Simulation summary

Lu2OF4 in Pmc2_1, #26 was studied in an estimate of Ce³⁺'s light (r2SCAN+U ΔSCF and a learned potential's force constants), where its estimated Stokes shift of the Ce³⁺ emission equals 0.22 eV and its estimated bandwidth of each component of the Ce³⁺ emission doublet at 300 K equals 191 meV.

YRbCs2H5F in I4mm, #107 was studied in an estimate of Ce³⁺'s light (r2SCAN+U ΔSCF and a learned potential's force constants), where its estimated Stokes shift of the Ce³⁺ emission equals 0.27 eV and its estimated bandwidth of each component of the Ce³⁺ emission doublet at 300 K equals 322 meV.